Calculated properties

According to r²SCAN+SOC, the (010) surface of Ta2Rh3 [Fdd2] (13.1 Å film) has a work function Φ of 4.47 eV.
At the v2-sregTM level, Ti replacing Ni (Ti$_{\mathrm{Ni}}$) in B2 nickel monoaluminide [No. 221] (substitution level 1/16) shows an average DOS within approximately ±0.4 eV of the Fermi level of 0.536 states/eV per atom, a spin polarization ratio near the Fermi energy of -2.62 %, a net spin magnetization integrated over the cell of 1.677 μB and a largest on-site spin moment of 0.762 μB.
According to r²SCAN+rVV10, Si5H8Cl4 [I-4] has an average on-site force constant of Si of 352 N/m, an average on-site force constant of H of 117 N/m and an average on-site force constant of Cl of 106 N/m.
According to DFT (r2SCAN), Ti$_{2}$NiRhSb$_{2}$ [No. 160] has a Drude plasma energy ħΩ_p of 1.08 eV, a Fermi velocity v$_{F}$ (rms) of 1.23 ×10⁵ m/s, an interconnect figure of merit ρλ of 57.0 ×10⁻¹⁶ Ω m², a minimum plasma energy ħω_p of 0.50 eV, a highest plasma frequency ω$_{p}$ in any direction of 1.28 eV and a best-axis ρλ of 42.2 ×10⁻¹⁶ Ω m².
At the DFT (r2SCAN) level, Fe$_{2}$CoAl$_{8}$ [No. 12] shows a volume of 14.3 Å³/atom.
At the DFT (r2SCAN) level, Rb2TiO3 [Cmce] shows a volume of 19.9 Å³/atom.
According to MACE-MPA-0 (machine-learned potential), Sr3SiO [Pnma] (+2.4% biaxial strain in the (001) plane, other dimensions held) has a strain energy of 9.415 meV/atom and a mean in-plane normal stress in the tension-positive convention of 2.274 GPa.
At the WC level, Sr2La2Ag2SeS5 [Cm] shows a calculated direct band gap of 1.048 eV.
According to r²SCAN+rVV10, Sr$_{5}$Si$_{2}$P$_{6}$ [No. 55] (at T = 600 K) has a v$_{median}$ of heat carriers along the axis of largest κ of 1.9 km s⁻¹ and a median phonon scattering time for heat-carrying modes in the direction of best heat conduction of 2.8 ps.
At the r²SCAN+U level, Li$_{5}$Fe$_{3}$Sb$_{2}$O$_{10}$ [No. 1] shows a bulk modulus B$_{0}$ of 88 GPa.
According to DFT (r2SCAN), Sc$_{2}$SeO$_{6}$ [No. 150] has a shear modulus of 73.9 GPa, a Young's modulus E of 194 GPa, a Poisson's ratio of 0.31, a mass per unit volume of 4.42 g/cm3, a modulus of hydrostatic compression of 175 GPa and an A$_{U}$ of 0.04.
According to DFT (r2SCAN), La$_{2}$ScAl$_{2}$ [No. 127] has a La 5d PDOS at E$_{F}$ (states/eV/La atom) of 1.05, a La 4f PDOS at E$_{F}$ (states/eV/La atom) of 0.099, a Sc 3d PDOS at E$_{F}$ (states/eV/Sc atom) of 0.99 and an Al 3p PDOS at E$_{F}$ (states/eV/Al atom) of 0.91.
At the hybrid DFT (HSE06) level, interstitial F adjacent to interstitial F (F$_{\mathrm{i}}$–F$_{\mathrm{i}}$) in monoclinic zirconia [No. 14] (remark: the host may rearrange around F_i–F_i(0)) shows a (0/2−) defect level above the top of the valence band of 2.21 eV and a (0/2−) defect level below the bottom of the conduction band of 3.00 eV.
At the DFT (r2SCAN) level, Zr3Ti3N [P1] shows a volume of 18.1 Å³/atom.
At the DFT (r2SCAN) level, the (11-2) surface of Zr2NiGa3 [Cm] (no spin) shows a surface formation energy of 1.61 J m-2.
At the hybrid DFT (HSE06) level, a neutral Si self-interstitial (Si$_{\mathrm{i}}$) in Y$_{8}$Si$_{3}$PTe$_{4}$ [No. 166] (relative to the pure elements, supercell of 32 atoms) (remark: doubtful: it includes the strain energy of another functional's geometry) shows an E$_{form}$ of 2.48 eV.